DFT results

Ni<sub>2</sub>ZrRuCl<sub>12</sub> (No. 7)
functional: PBEsol+DMFT at 600 K, paramagnetic
highest DMFT-calculated instantaneous local moment along the quantization axis: 2.06 μ_B
maximum single-axis long-lived local moment of the paramagnetic phase from DMFT: 1.90 μ_B

MgGeTe<sub>2</sub> (No. 166), missing Te atom (v<sub>Te</sub>), in the growth that favours it most
functional: r2SCAN+rVV10 with HSE06 band edges
remark: further charges may be stable
formation energy (E<sub>F</sub> = E<sub>g</sub>/2): 1.74 eV